Formula  Symmetry  Functional  Result
Li3Ag4Au4  Cm  DFT (PBEsol)  cell volume (22 atoms) 350.6 Å³
orthorhombic BiGe<sub>4</sub>Te<sub>5</sub>  Immm  r2SCAN+rVV10  cell volume (20 atoms) 550.8 Å³
trigonal Ag<sub>2</sub>TlGaO<sub>4</sub>  P-3m1  MACE-MPA-0 (machine-learned potential)  cell volume 118.1 Å³; number of formula units Z 1
monoclinic Ga<sub>2</sub>AlSbAs<sub>2</sub>  Cm  r2SCAN meta-GGA  cell volume (12 atoms) 297.2 Å³